Computed values

NbMoSi₄ [Cmmm]
functional: DFT (PBEsol)
volume of the unit cell (12 atoms): 166.3 Å³

PdBiTe [P2₁3]
functional: optB88-vdW
unit cell volume: 318.7 Å³
number of atoms in the cell: 12

Nd₂Pt₄Al₃ [Cmce]
functional: DFT (r2SCAN)
cell volume V (Z = 4): 666.7 Å³

YFe₄P₂ [P4₂/mnm]
functional: DFT (r2SCAN)
cell volume (Z = 2): 194.3 Å³

Li3Nb3FeOs2Sn3 [Imm2]
functional: MACE-MPA-0 (machine-learned potential)
unit-cell volume: 367.6 Å³
number of atoms in the cell: 24

CsCu2VSe4 [Pma2]
functional: DFT (r2SCAN)
volume of the conventional unit cell (16 atoms): 477.3 Å³
volume per atom: 29.83 Å³

In₂Ga₂NAs₃ [Pm]
functional: PET-MAD-S 1.6 (machine-learned potential)
unit cell volume (8 atoms): 175.9 Å³

CsRbLi₂Cl₄ [P4mm]
functional: r2SCAN+rVV10
unit cell volume: 212.2 Å³
number of formula units Z: 1
volume per atom: 26.52 Å³

Cu₂BC₂ [I4/mmm]
functional: DFT (PBEsol)
unit-cell volume (Z = 2): 94.14 Å³

CdMg₃SeTe₃ [Amm2]
functional: r2SCAN+SOC
unit cell volume: 516.6 Å³
number of formula units Z: 2

Ba2SrSi6N2O12 [P3]
functional: MACE-MPA-0+D3(BJ) (machine-learned potential)
volume of the conventional unit cell (23 atoms): 312.2 Å³
volume per atom: 13.58 Å³

α-FeSi₂
functional: DFT (r2SCAN)
cell volume V (3 atoms): 36.67 Å³
volume per atom: 12.22 Å³